DFT results

Al3 N4 Y1 (space group P3m1); GGA-PBEsol; unit-cell volume: 96.86 Å³; number of atoms in the cell: 8
Cl4 Zr1 (space group P21212); r2SCAN+rVV10; unit-cell volume (Z = 6): 801.3 Å³
PaZrTc2 (space group Fm-3m); r²SCAN; unit-cell volume (16 atoms): 302.2 Å³
Cr1 N1 V2 Zn1 (space group P4/mmm); GGA-PBEsol; unit-cell volume (5 atoms): 56.85 Å³; volume per atom: 11.37 Å³